{"formula": "Zr₂In₉", "sg": "No. 164", "xc": "r²SCAN", "Zr-site Vzz [×10²¹ V/m²]": 0.31, "Zr quadrupolar asymmetry parameter ηQ": 0.00, "magnitude of CQ(Zr) [MHz]": 1.33, "highest zero-field quadrupole resonance frequency of the Zr nuclei [MHz]": 0.400}
{"formula": "Hf₄Ir₇Ge₆", "sg": "No. 229", "xc": "r²SCAN", "incompressibility [GPa]": 222}
{"formula": "VBr₂Cl", "sg": "No. 63", "xc": "r²SCAN+U+rVV10", "avg. spin mag. moment per V (own + induced) [μ_B]": 2}
{"formula": "LiBiZnO₄", "sg": "No. 74", "xc": "r²SCAN", "oxygen 2p occupation number per atom": 5.1, "occupied O 2p band centre relative to the VBM [eV]": -2.65}
{"formula": "AgSb3", "sg": "R-3m", "xc": "r²SCAN+rVV10", "absorptive part of the interband relative permittivity at 0.5 eV": 103, "absorptive part of the interband relative permittivity at 0.75 eV": 71, "absorptive part of the interband relative permittivity at 1 eV": 48, "absorptive part of the interband relative permittivity at 1.25 eV": 40, "absorptive part of the interband relative permittivity at 1.5 eV": 38, "absorptive part of the interband relative permittivity at 2 eV": 26}
{"formula": "Zr₂TiAu", "sg": "No. 131", "xc": "r²SCAN", "Zr-site Vzz [×10²¹ V/m²]": 15.4, "Zr quadrupolar asymmetry parameter ηQ": 0.00, "magnitude of CQ(Zr) [MHz]": 65.6, "highest zero-field quadrupole resonance frequency of the Zr nuclei [MHz]": 19.7, "Ti-site Vzz [×10²¹ V/m²]": 0.23, "Ti quadrupolar asymmetry parameter ηQ": 0.00}
{"formula": "Ti₆RhPt₅", "sg": "No. 12", "xc": "r²SCAN", "volume dependence of the magnetic moment, ∂ln m/∂ln V": 0.84, "bulk modulus [GPa]": 208}
{"formula": "Hf₂AuB₂", "sg": "No. 65", "xc": "r²SCAN", "reflectivity at 450 nm [%]": 35, "reflectivity at 550 nm [%]": 36, "reflectivity at 633 nm [%]": 44, "reflectivity at 650 nm [%]": 46}
{"formula": "FeCr2Ti3(PO4)6", "sg": "P1", "xc": "r²SCAN+U", "μ_0M_s [T]": 0.31}
{"formula": "DyErO2Br2", "sg": "P4mm", "xc": "r²SCAN+rVV10", "mh (∥ ab) [m0]": 2.2, "hole effective mass along the c axis [m0]": 1.1}
{"formula": "LiAg₂NbSe₂S₂", "sg": "No. 3", "xc": "LDA", "mean atomic volume [Å³/atom]": 25.7}
{"formula": "Ca₂IrSi", "sg": "No. 160", "xc": "r²SCAN+rVV10", "energy width ΔE of the hyperbolic window [eV]": 0.00, "⟨ε2^inter⟩ (800–2500 nm)": 16}
{"formula": "Bi₂STeCl₂", "sg": "No. 156", "case": "ε_[0001] = +1%, uniaxial", "xc": "HSE06+D3", "lowest zone-center optical phonon frequency (negative if imaginary) [cm⁻¹]": 13.93}
{"formula": "FeNiAl₂", "sg": "No. 123", "xc": "r²SCAN", "largest sphere-integrated spin magnetisation [μ_B]": 1.19}
{"formula": "MgCdSi2P4", "sg": "I-4", "xc": "r²SCAN", "electron effective mass for density of states calculations [m0]": 0.41, "Nc at 300 K [cm^-3]": 6.6e+18, "energy difference between the first and second conduction bands [eV]": 0.75, "hole effective mass [m0]": 0.64, "hole density-of-states effective mass [m0]": 0.70, "hole effective density of states (Nv) at 300 K [cm^-3]": 1.5e+19}
{"formula": "strontium zirconium selenide", "sg": "No. 62", "case": "300 K", "xc": "r²SCAN+rVV10", "lattice thermal conductivity κL [W m⁻¹ K⁻¹]": 1.7, "lattice thermal conductivity κl in the absence of isotopic disorder [W m⁻¹ K⁻¹]": 1.8, "phonon thermal conductivity for a grain size of 100 nm [W m⁻¹ K⁻¹]": 1.4, "thermal diffusivity of the lattice [mm²/s]": 1.1, "isochoric heat capacity per unit volume [MJ/(m³ K)]": 1.55, "anharmonic phonon line width in % of frequency (heat-capacity-weighted average)": 2.2}